Simulation summary

* tetragonal Na<sub>4</sub>MnAsCl<sub>3</sub> (P4/nmm): DFT-PBE unit cell volume (Z = 2) 403.0 Å³
* rhombohedral ordered CdSe<sub>0.2</sub>Te<sub>0.8</sub> (R3m): PET-OMat-S+D3(BJ) (machine-learned potential) unit cell volume (hexagonal axes, 30 atoms) 1003 Å³
* tetragonal KLaBiTaO<sub>6</sub> (P4mm): MACE-MPA-0 (machine-learned potential) unit cell volume (10 atoms) 162.7 Å³
* Ir4MgZnHf2 (I4/mmm): DFT-PBEsol unit cell volume 246.5 Å³, number of formula units Z 2
* tetragonal BaSrRe<sub>2</sub>O<sub>6</sub> (P4/mmm): DFT-r2SCAN unit cell volume (10 atoms) 128.8 Å³, volume per atom 12.88 Å³
* orthorhombic Mg<sub>2</sub>Cu<sub>2</sub>Al (Immm): r2SCAN+SOC unit cell volume (Z = 2) 161.9 Å³
* monoclinic Be<sub>4</sub>ReN<sub>5</sub> (Cc): DFT-r2SCAN unit cell volume 343.6 Å³, number of atoms in the cell 40
* monoclinic Sc<sub>4</sub>PAsBi<sub>2</sub> (P2/m): DFT-HSE06 unit cell volume 183.5 Å³, number of formula units Z 1
* cubic perovskite potassium magnesium fluoride: DFT-PBE unit cell volume (Z = 1) 66.23 Å³
* cubic Sc<sub>3</sub>TlC (Pm-3m): DFT (LDA) unit cell volume 88.78 Å³, number of formula units Z 1
* monoclinic In<sub>4</sub>TiGe<sub>3</sub>O<sub>14</sub> (P2<sub>1</sub>/m): DFT-r2SCAN unit cell volume 470.8 Å³, number of atoms in the cell 44
* Zn4SSeTe2 (Amm2): PET-MAD-S 1.6+D3(BJ) (machine-learned potential) unit cell volume (32 atoms) 776.3 Å³
* trigonal silver aluminium selenide (P3m1): rev-vdW-DF2 unit cell volume (4 atoms) 85.89 Å³
* GaBAs2 (P-4m2): PET-OMAD-S (machine-learned potential) unit cell volume (Z = 1) 71.22 Å³
* rhombohedral TaW<sub>4</sub>C<sub>5</sub> (R3m): DFT-r2SCAN unit cell volume (hexagonal axes) 317.4 Å³, number of formula units Z 3
* Ba4TaNbO9 (P3c1): MACE-MPA-0 (machine-learned potential) unit cell volume 544.2 Å³, number of atoms in the cell 30, volume per atom 18.14 Å³
* Co9S8 (Fm-3m): PET-OMat-S (machine-learned potential) unit cell volume 949.8 Å³, number of formula units Z 4
* monoclinic AgCuGeSe<sub>3</sub> (Cc): DFT-r2SCAN unit cell volume (Z = 4) 564.0 Å³
* NbPt2Pd6 (C2/m): PET-OMat-S (machine-learned potential) unit cell volume 279.7 Å³, number of formula units Z 2
* monoclinic Cu<sub>4</sub>PbGeS<sub>4</sub>Se<sub>2</sub> (Cm): DFT-PBEsol unit cell volume 485.0 Å³, number of atoms in the cell 24
* LuNiGa (P-6m2): MACE-MPA-0 (machine-learned potential) unit cell volume 53.80 Å³, number of formula units Z 1
* hexagonal MgInAlAs<sub>2</sub>Te (P6<sub>3</sub>mc): r2SCAN+rVV10 unit cell volume (36 atoms) 999.4 Å³
* trigonal Ga<sub>3</sub>B<sub>3</sub>As<sub>4</sub>Sb<sub>2</sub> (P3m1): DFT-PBEsol unit cell volume (12 atoms) 236.6 Å³
* hexagonal silica (P6<sub>3</sub>22): DFT-HSE06 unit cell volume 192.1 Å³, number of atoms in the cell 12